Calculated properties

When conduction-band electrons in vacancy-ordered double perovskite rubidium hexabromostannate is calculated with r2SCAN with spin–orbit coupling, the maximum PF/τ at 300 K is 2.3 ×10¹⁰ W/(m K² s), the maximum PF/τ at 600 K is 6.4 ×10¹⁰ W/(m K² s) and the maximum PF/τ at 900 K is 11 ×10¹⁰ W/(m K² s).
When interstitial H in chalcostibite CuSbS2 [Pnma] is calculated with r2SCAN+rVV10 with HSE06 band edges, the (+/-) charge transition level above the VBM is 1.06 eV and the (+/-) charge transition level below the CBM is 0.56 eV.
When YScMg6 [P4/mmm] is calculated with r2SCAN meta-GGA, the plasma energy ħω_p is 4.26 eV, the rms Fermi velocity ⟨v_F²⟩^(1/2) is 5.74 ×10⁵ m/s, the λ × ρ$_{0}$ is 16.1 ×10⁻¹⁶ Ω m², the smallest principal plasma frequency is 4.21 eV, the plasma frequency along the direction where it is highest is 4.38 eV and the figure of merit ρλ along the optimal transport axis is 15.7 ×10⁻¹⁶ Ω m².
When cubic cobalt(II) oxide [Fm$\bar{3}$m] is calculated with DFT (PBEsol) (remark: the mean of the levels into which its lower symmetry splits it), the zone-center TO phonon frequency is 361 1/cm. Experiment gives it a zone-centre TO phonon of 349 cm⁻¹ (infrared).
We ran r2SCAN meta-GGA on RbBa$_{2}$PtO$_{4}$ [I4/mmm] and found that its energy above the convex hull is 41 meV/atom, its crystal binding energy relative to isolated atoms is 4.68 eV per atom, its crystal density is 7.02 g/cc and its heat of formation with spin-orbit effects included is -1.959 eV per atom.
When the Sb$_{O}$ defect in Sr$_{3}$SbBO$_{3}$ [P6$_{3}$/mmc] is calculated with r2SCAN with HSE06 band edges, the (0/-) charge transition level above the VBM is 1.92 eV and the (0/-) charge transition level below the CBM is 1.01 eV.
When MgZn$_{4}$Te$_{4}$S [I$\bar{4}$] is calculated with PET-MAD-S 1.6 (machine-learned potential), the E$_{f}$ is -0.74 eV per atom.
We ran r2SCAN meta-GGA on SrPdIn$_{2}$Sn [I4mm] (remark: metallic, and in good metals electrons carry most of the heat) and found that its Pugh's ductility index (B/G) is 2.55, its longitudinal sound velocity v$_{L}$ is 3.62 km/s, its shear sound velocity is 1.84 km/s, its mean sound speed is 2.06 km/s, its Debye temp. is 208 K and its glass limit of κ$_{lat}$ is 0.47 W/(m K).
We ran r2SCAN+rVV10 on R-3m CaCN2(11-20) on I-42d CuGaS2(101), fit 2 and found that its separation work is 1.39 J/m^2, its shortest interatomic distance across the interface is 1.94 angstrom and its dipole potential step across the interface is -1.89 eV.
We ran r2SCAN meta-GGA on Sr2BN2Cl [Pnma] (at 300 K) and found that its median group velocity v$_{g}$ of the heat carriers in the most thermally resistive direction is 1.5 km/s and its median relaxation time of heat-carrying phonons along the lowest-κ direction is 8.8 ps.
When conduction-band electrons in La$_{2}$Ti$_{2}$SiO$_{9}$ [C2/m] is calculated with HSE06 with spin–orbit coupling, the Seebeck coefficient (1e+18 cm⁻³ doping, 900 K) is -730 uV/K, the Seebeck coefficient (1e+19 cm⁻³ doping, 900 K) is -531 uV/K, the Seebeck coefficient (1e+20 cm⁻³ doping, 900 K) is -332 uV/K and the Seebeck coefficient (1e+21 cm⁻³ doping, 900 K) is -122 uV/K.
We ran MS0 on Cd5Hg7S12 [Pm] (remark: doubtful: it includes the strain energy of another functional's geometry) and found that its ΔH$_{mix}$ relative to CdS (R3m) and HgS (R3m) is 2.523 meV/atom.